ZnHfMoO6 in P-421m was studied in r2SCAN meta-GGA, where its density equals 6.96 g/cm³, its energy above competing phases equals 75 meV/atom and its cohesive energy equals 5.90 eV/atom.
Al$_2$BeMgO$_4$F$_2$ in Pnma was studied in r2SCAN meta-GGA, where its density equals 3.52 g/cm³ and its cohesive energy equals 5.93 eV/atom.
Tl$_3$AgP$_2$Se$_2$ in P$\bar{4}$m2 was studied in r2SCAN meta-GGA, where its density equals 6.860 g/cm³, its mean distance to the nearest neighbour equals 2.625 Å, its lattice constant a equals 4.307 Å, its lattice constant c equals 12.28 Å and its mean distance from the Tl site to its 4 nearest neighbours equals 2.648 Å.
Within r²SCAN+U, SrTiO2 in P4/mmm is found to have a density of 4.51 g/cm³, an energy above competing phases of 110 meV/atom and a states at Fermi level of 0.23 per eV per atom.
Within r2SCAN meta-GGA, RhCr$_5$V$_6$ in Immm is found to have a density of 7.21 g/cm³.
Within r2SCAN meta-GGA, AlSiP in R3m is found to have a density of 2.32 g/cm³, an energy above competing phases of 61 meV/atom and a cohesive energy of 4.32 eV/atom.
PrCuO3 in R-3c was studied in r²SCAN+U, where its density equals 7.38 g/cm³ and its energy above competing phases equals 24 meV/atom.
BiPrBa in I4/mmm was studied in r2SCAN meta-GGA, where its density equals 6.77 g/cm³, its energy above competing phases equals 27 meV/atom and its states at Fermi level equals 0.84 per eV per atom.
Within r2SCAN meta-GGA, LaCuAl4Ge2 in R-3m is found to have a density of 4.777 g/cm³, a mean distance to the nearest neighbour of 2.571 Å, a lattice constant a of 4.165 Å, a lattice constant c of 31.62 Å and a mean distance from the La site to its 6 nearest neighbours of 3.082 Å.
NiIr3Co4 in C222 was studied in r2SCAN meta-GGA, where its density equals 14.71 g/cm³, its mean distance to the nearest neighbour equals 2.553 Å, its lattice constant a equals 5.199 Å, its lattice constant b equals 7.316 Å, its lattice constant c equals 5.171 Å and its mean distance from Ir to its 12 nearest neighbours equals 2.594 Å.
Sn$_4$InTe$_5$ in R$\bar{3}$m was studied in r2SCAN meta-GGA, where its density equals 6.41 g/cm³, its energy above competing phases equals 28 meV/atom, its cohesive energy equals 2.96 eV/atom and its states at Fermi level equals 0.32 per eV per atom.
Fe$_{0.82}$P$_{0.18}$ amorphous alloy was studied in r2SCAN meta-GGA (remark: a learned potential made the glass), where its density equals 7.166 g/cm³, its mean coordination equals 12.29, its mean bond length equals 2.567 Å and its formation energy equals -0.082 eV/atom.